Calculations on Nb on Mo's site in beta-MgMoO4 [C2/m] (site 4i at 0.27 0 0.91) with r2SCAN with HSE06 band edges yield an unpaired electron count at charge +2 of 1, an unpaired electron count at charge +1 of 0.00, an unpaired electron count at charge 0 of 1 and an unpaired electron count at charge -1 of 0.00.
With r2SCAN with HSE06 band edges, we obtain for a H(O) center in bixbyite Dy2O3 an unpaired electron count at charge +1 of 0.00, an unpaired electron count at charge 0 of 1 and an unpaired electron count at charge -1 of 0.00.
With r2SCAN with HSE06 band edges, we obtain for an Yb(Mg) center in akimotoite (MgSiO3) an unpaired electron count at charge +2 of 2, an unpaired electron count at charge +1 of 1 and an unpaired electron count at charge 0 of 0.00.
With r2SCAN with HSE06 band edges, we obtain for Co on La's site in La3AgSiS7 [P63] (remark: further charges may be stable) an unpaired electron count at charge +2 of 2, an unpaired electron count at charge -1 of 3 and an unpaired electron count at charge -2 of 2.
Calculations on interstitial O in Ca2V2O7 [C2/m] with r2SCAN with HSE06 band edges yield an unpaired electron count at charge +2 of 2, an unpaired electron count at charge +1 of 1, an unpaired electron count at charge 0 of 0.00, an unpaired electron count at charge -1 of 1 and an unpaired electron count at charge -2 of 0.00.
Calculations on a V(Cd) center in orthorhombic ordered Cd0.2Zn0.8Se0.8S0.2 [Imm2] with r2SCAN with HSE06 band edges (remark: further charges may be stable) yield an unpaired electron count at charge +2 of 0.00, an unpaired electron count at charge -1 of 1 and an unpaired electron count at charge -2 of 0.00.
With r2SCAN with HSE06 band edges, we obtain for an O(i) center in triclinic ordered Hf0.25Zr0.75O2 [P1] an unpaired electron count at charge +2 of 0.00, an unpaired electron count at charge +1 of 1, an unpaired electron count at charge 0 of 0.00 and an unpaired electron count at charge -2 of 0.00.
With r2SCAN with HSE06 band edges, we obtain for a Mg(In) center in monoclinic BaIn2O4 [P21/m] (2e site (0.84, 0.25, 0.89)) an unpaired electron count at charge 0 of 1 and an unpaired electron count at charge -1 of 0.00.
With r2SCAN+rVV10 with HSE06 band edges, we obtain for a Br(S) center in hexagonal Rb2S2 [P-62m] (Wyckoff position 4h (1/3, 2/3, 0.18)) an unpaired electron count at charge +1 of 0.00, an unpaired electron count at charge 0 of 1 and an unpaired electron count at charge -1 of 0.00.
Calculations on a V(Sr) center in double perovskite Sr2InTaO6 with r2SCAN with HSE06 band edges yield an unpaired electron count at charge +2 of 2, an unpaired electron count at charge +1 of 1, an unpaired electron count at charge 0 of 0.00, an unpaired electron count at charge -1 of 1 and an unpaired electron count at charge -2 of 0.00.
Calculations on an Ag(i) center in monoclinic AgAuCl4 [C2/c] with r2SCAN+rVV10 with HSE06 band edges (remark: further charges may be stable) yield an unpaired electron count at charge +1 of 0.00 and an unpaired electron count at charge 0 of 1.
Calculations on a V(O) center in tetragonal Zr3SiO8 [I-42m] (atomic position 8i: 0.2, 0.2, 0.42) with r2SCAN with HSE06 band edges yield an unpaired electron count at charge +2 of 0.00, an unpaired electron count at charge 0 of 0.00, an unpaired electron count at charge -1 of 1 and an unpaired electron count at charge -2 of 0.00.
Calculations on a Cl(O) center in monoclinic ZrSi2O6 [C2/c] (site (0.14, 0.26, 0.21), multiplicity 8, Wyckoff letter f) with r2SCAN with HSE06 band edges (remark: further charges may be stable) yield an unpaired electron count at charge +1 of 0.00, an unpaired electron count at charge 0 of 1 and an unpaired electron count at charge -1 of 0.00.
With r2SCAN with HSE06 band edges, we obtain for a W(Nb) center in monoclinic AlNbO4 an unpaired electron count at charge +1 of 0.00 and an unpaired electron count at charge 0 of 1.
With r2SCAN with HSE06 band edges, we obtain for Al on C's site in 6H-SiC [P63mc] (site 2b at 1/3 2/3 0.04) an unpaired electron count at charge +1 of 0.00.
With r2SCAN with HSE06 band edges, we obtain for a Cr(Sb) center in kyawthuite (BiSbO4) [C2/c] an unpaired electron count at charge +2 of 1, an unpaired electron count at charge +1 of 0.00, an unpaired electron count at charge 0 of 1, an unpaired electron count at charge -1 of 2 and an unpaired electron count at charge -2 of 3.
With r2SCAN with HSE06 band edges, we obtain for a V(Mg) center in trigonal ordered Mg0.125Cd0.875O [P3m1] (remark: further charges may be stable) an unpaired electron count at charge +3 of 1, an unpaired electron count at charge +2 of 0.00, an unpaired electron count at charge 0 of 0.00, an unpaired electron count at charge -1 of 1 and an unpaired electron count at charge -2 of 0.00.
With r2SCAN with HSE06 band edges, we obtain for C on O's site in ZnO [F-43m] an unpaired electron count at charge +4 of 0.00, an unpaired electron count at charge +3 of 1, an unpaired electron count at charge +2 of 0.00, an unpaired electron count at charge +1 of 3, an unpaired electron count at charge 0 of 2 and an unpaired electron count at charge -1 of 1.
With r2SCAN+rVV10 with HSE06 band edges, we obtain for a N(Se) center in orthorhombic BaLaAuSeS2 [Cmcm] an unpaired electron count at charge +1 of 0.00, an unpaired electron count at charge 0 of 1 and an unpaired electron count at charge -1 of 0.00.
With r2SCAN with HSE06 band edges, we obtain for N on O's site in Ba2GaNbO6 [Fm-3m] an unpaired electron count at charge +1 of 2, an unpaired electron count at charge 0 of 1 and an unpaired electron count at charge -1 of 0.00.
Calculations on a V(Sn) center in monoclinic Cu2HgSnSeS3 [Cm] with r2SCAN with HSE06 band edges (remark: further charges may be stable) yield an unpaired electron count at charge +1 of 1 and an unpaired electron count at charge -2 of 0.00.
With r2SCAN with HSE06 band edges, we obtain for Li on Zn's site in Zn3InGaO6 [R3m] (site 3a at 0 0 0.12) an unpaired electron count at charge +1 of 0.00, an unpaired electron count at charge 0 of 1 and an unpaired electron count at charge -1 of 0.00.
Calculations on a Cl(O) center in M-type LuTaO4 (site (0.16, 0.29, 0.66), multiplicity 8, Wyckoff letter f) with r2SCAN with HSE06 band edges (remark: further charges may be stable) yield an unpaired electron count at charge +1 of 0.00, an unpaired electron count at charge 0 of 1 and an unpaired electron count at charge -1 of 0.00.
With r2SCAN with HSE06 band edges, we obtain for a V(Sb) center in hexagonal Ba3MgSb2O9 [P63/mmc] an unpaired electron count at charge -4 of 1 and an unpaired electron count at charge -5 of 0.00.
With r2SCAN with HSE06 band edges, we obtain for a Se(Zn) center in cubic ordered ZnTe0.125Se0.875 [F-43m] (16e site (0.13, 0.13, 0.13)) an unpaired electron count at charge +2 of 0.00, an unpaired electron count at charge +1 of 1, an unpaired electron count at charge 0 of 0.00, an unpaired electron count at charge -1 of 1 and an unpaired electron count at charge -2 of 0.00.
With r2SCAN with HSE06 band edges, we obtain for a V(O) center in cubic Pb2SmAl3O8 [Pn-3m] (8e site (0.14, 0.14, 0.14)) (remark: The perfect crystal gains by a distortion that a defect or a carrier set off in another calculation, so it is probably unstable at 0 K, and these numbers are for the undistorted form) an unpaired electron count at charge +2 of 0.00, an unpaired electron count at charge +1 of 1, an unpaired electron count at charge 0 of 0.00 and an unpaired electron count at charge -1 of 1.
With r2SCAN with HSE06 band edges, we obtain for Cr on Cu's site in AgCuCdSiSe4 [I-4] (remark: further charges may be stable) an unpaired electron count at charge +1 of 4 and an unpaired electron count at charge 0 of 5.
Calculations on Ge on Se's site in Mg2GeSe4 [Pnma] (site 8d at 0.17 0.52 0.25) with r2SCAN with HSE06 band edges yield an unpaired electron count at charge +3 of 1, an unpaired electron count at charge +2 of 0.00, an unpaired electron count at charge 0 of 2, an unpaired electron count at charge -1 of 1 and an unpaired electron count at charge -2 of 0.00.
Calculations on a V(Pt) center in antifluorite K2PtCl6 [Fm-3m] with r2SCAN+rVV10 with HSE06 band edges yield an unpaired electron count at charge +2 of 0.00, an unpaired electron count at charge +1 of 1, an unpaired electron count at charge 0 of 0.00, an unpaired electron count at charge -1 of 1 and an unpaired electron count at charge -2 of 0.00.
Calculations on a Ba(Sr) center in cubic ordered Ba0.25Sr0.75F2 [Pm-3m] with r2SCAN with HSE06 band edges yield an unpaired electron count at charge 0 of 0.00 and an unpaired electron count at charge -1 of 1.
With r2SCAN with HSE06 band edges, we obtain for a F(S) center in monoclinic Mg2ZnS3 [Cc] (Wyckoff position 4a (0.38, 0.24, 0.62)) an unpaired electron count at charge +1 of 0.00, an unpaired electron count at charge 0 of 1 and an unpaired electron count at charge -1 of 0.00.
Calculations on a N(O) center in orthorhombic Ca2VO4Cl [Pbcm] (8e site (0.46, 0.23, 0.62)) with r2SCAN with HSE06 band edges yield an unpaired electron count at charge +3 of 0.00, an unpaired electron count at charge +2 of 1, an unpaired electron count at charge +1 of 0.00, an unpaired electron count at charge 0 of 1 and an unpaired electron count at charge -1 of 0.00.